Q: What does r²SCAN give for CoAl2Cr3S8 in R3m?
A: The minimum Co–S interatomic distance is 2.27 Å, the minimum Al–S interatomic distance is 2.28 Å and the minimum Cr–S interatomic distance is 2.37 Å.

Task: estimate the r²SCAN+rVV10 result for CsCl-type tin telluride.
Answer: minimum Sn–Te interatomic distance 3.34 Å

Task: estimate the r²SCAN+rVV10 result for Bi(NO3)3 in P2_1/c, no. 14.
Answer: minimum N–O interatomic distance 1.22 Å and minimum Bi–O interatomic distance 2.43 Å

Q: What does r²SCAN+rVV10 give for C8H14O5 in P2_1, no. 4?
A: The minimum H–O interatomic distance is 0.97 Å, the minimum C–H interatomic distance is 1.08 Å and the minimum C–O interatomic distance is 1.39 Å.

Q: What does r²SCAN+U give for ZnFeSnO4 in P4_122, no. 91?
A: The minimum Fe–O interatomic distance is 1.99 Å, the minimum Sn–O interatomic distance is 2.04 Å and the minimum Zn–O interatomic distance is 2.08 Å.

Task: estimate the r²SCAN result for Fe14CoZn in Cmmm.
Answer: minimum Fe–Co interatomic distance 2.46 Å, nearest-neighbour spacing d(Fe–Fe) 2.46 Å and minimum Fe–Zn interatomic distance 2.48 Å

Q: What does r²SCAN+rVV10 give for Ag5PdBr8 in I-4, no. 82?
A: The minimum Pd–Br interatomic distance is 2.48 Å and the minimum Ag–Br interatomic distance is 2.70 Å.

Task: estimate the r²SCAN result for CaAg2IrF8 in P2/m.
Answer: minimum Ir–F interatomic distance 1.94 Å, minimum Ca–F interatomic distance 2.25 Å and minimum Ag–F interatomic distance 2.33 Å

Task: estimate the r²SCAN result for Sc2BiAs in R-3m.
Answer: minimum Sc–As interatomic distance 2.76 Å and minimum Sc–Bi interatomic distance 2.98 Å

Task: estimate the r²SCAN result for Sc2ZrNiAg2Al3 in Amm2, no. 38.
Answer: minimum Ni–Al interatomic distance 2.52 Å, minimum Ag–Al interatomic distance 2.68 Å, minimum Sc–Ni interatomic distance 2.69 Å and minimum Zr–Ni interatomic distance 2.69 Å

Task: estimate the r²SCAN+rVV10 result for Nb3SI3Br4 in P3m1, no. 156.
Answer: minimum Nb–S interatomic distance 2.39 Å, minimum Nb–Br interatomic distance 2.56 Å and minimum Nb–I interatomic distance 2.88 Å

Task: estimate the r²SCAN+rVV10 result for Cs4U3PuS8 in R-3m, no. 166.
Answer: minimum U–S interatomic distance 2.82 Å, minimum Pu–S interatomic distance 2.84 Å and minimum Cs–S interatomic distance 3.47 Å

Task: estimate the r²SCAN result for BaGa12Ge4 in Im-3, no. 204.
Answer: nearest-neighbour spacing d(Ga–Ga) 2.51 Å, minimum Ga–Ge interatomic distance 2.61 Å and minimum Ba–Ga interatomic distance 3.47 Å

Q: What does r²SCAN give for AcRuSiH in P4/nmm, no. 129?
A: The minimum Ru–Si interatomic distance is 2.38 Å and the minimum Ac–H interatomic distance is 2.58 Å.

Task: estimate the r²SCAN+U result for La3MoO7 in P2_12_12_1, no. 19.
Answer: minimum Mo–O interatomic distance 1.86 Å and minimum La–O interatomic distance 2.33 Å

Q: What does r²SCAN give for dysprosium chromate in I4_1/amd, no. 141?
A: The minimum Cr–O interatomic distance is 1.69 Å and the minimum Dy–O interatomic distance is 2.30 Å.

Q: What does r²SCAN give for Na3Mn3VSe8 in R-3m, no. 166?
A: The minimum Mn–Se interatomic distance is 2.56 Å, the minimum V–Se interatomic distance is 2.56 Å and the minimum Na–Se interatomic distance is 2.95 Å.

Q: What does r²SCAN give for Ni12AlGe3 in P4/mmm, no. 123?
A: The minimum Ni–Ge interatomic distance is 2.49 Å, the nearest-neighbour spacing d(Ni–Ni) is 2.49 Å and the minimum Ni–Al interatomic distance is 2.50 Å.

Task: estimate the r²SCAN result for Ca3Ag4Al7 in C2/m, no. 12.
Answer: minimum Ag–Al interatomic distance 2.64 Å and minimum Ca–Ag interatomic distance 3.09 Å

Task: estimate the r²SCAN result for LaPdPt2Ga2 in Cmmm, no. 65.
Answer: minimum Pt–Ga interatomic distance 2.57 Å, minimum Pd–Ga interatomic distance 2.58 Å and minimum La–Ga interatomic distance 3.25 Å

Q: What does r²SCAN+rVV10 give for Ba2PaSbS6 in P4/mmm, no. 123?
A: The minimum Pa–S interatomic distance is 2.55 Å, the minimum Sb–S interatomic distance is 2.61 Å and the minimum Ba–S interatomic distance is 3.44 Å.

Q: What does r²SCAN give for LaRu2SiP in I4mm, no. 107?
A: The minimum Ru–P interatomic distance is 2.34 Å, the minimum Ru–Si interatomic distance is 2.37 Å and the minimum La–Ru interatomic distance is 3.23 Å.

Q: What does r²SCAN give for sodium metaphosphate in P-1, no. 2?
A: The minimum P–O interatomic distance is 1.48 Å and the minimum Na–O interatomic distance is 2.26 Å.

Task: estimate the r²SCAN result for Ca2BiO4 in Pbam, no. 55.
Answer: minimum Bi–O interatomic distance 2.21 Å and minimum Ca–O interatomic distance 2.35 Å